Simulation summary

DFT-r2SCAN run on amorphous tantalum-titanium (76 at.% Ta and 24 at.% Ti) (remark: a learned potential made the glass; some cells are partly ordered; this method failed its lab check) finished: total thermal conductivity λ at T = 600 K = 10.6 W/m-K
DFT-r2SCAN run on amorphous Zr39Cu33Ti28 (remark: a learned potential made the glass; some cells are partly ordered; this method failed its lab check) finished: total thermal conductivity λ at T = 100 K = 1.97 W/m-K, total thermal conductivity λ at T = 150 K = 2.76 W/m-K, total thermal conductivity λ at T = 200 K = 3.52 W/m-K, total thermal conductivity λ at T = 250 K = 4.27 W/m-K, total thermal conductivity λ at T = 400 K = 6.52 W/m-K, total thermal conductivity λ at T = 500 K = 8.04 W/m-K